{"compound": "P6_3/mmc InGaO3 (10-12) with a P2_1/m MoTe2 (001) overlayer", "method": "r2SCAN+rVV10", "shortest distance across [Å]": 2.94, "interface dipole [eV]": -1.11}
{"compound": "Fm-3m K2SiF6 (110) with a Cmcm InPO4 (001) overlayer", "method": "r2SCAN+rVV10", "shortest distance across [Å]": 2.14, "interface dipole [eV]": -0.15}
{"compound": "P6_3/mmc CuAlO2 (10-10) with a C2/m TaAs2 (20-1) overlayer", "method": "r2SCAN+rVV10", "shortest distance across [Å]": 2.05, "interface dipole [eV]": 1.08}
{"compound": "P3_221 SiO2 (10-10) with a P6_3/mcm Ti5Si3 (10-10) overlayer", "method": "r2SCAN+rVV10", "shortest distance across [Å]": 1.94, "interface dipole [eV]": -1.32}
{"compound": "Pnma YCrO3 (100) with a P4_2/mnm IrO2 (100) overlayer, fit 2", "method": "r2SCAN+rVV10", "shortest distance across [Å]": 1.94, "interface dipole [eV]": 1.59}
{"compound": "Pbam Bi2Al4O9 (001) with a C2/m Ni3Sn4 (100) overlayer", "method": "r2SCAN+rVV10", "shortest distance across [Å]": 1.88}
{"compound": "P4/nmm SrTiN2(001) on F-43m BP(100)", "method": "r2SCAN+rVV10", "shortest distance across [Å]": 1.41, "interface dipole [eV]": -2.71}
{"compound": "F-43m AlAs (110) with a Cmcm CaAg (001) overlayer", "method": "r2SCAN+rVV10", "shortest distance across [Å]": 2.58, "interface dipole [eV]": -1.48}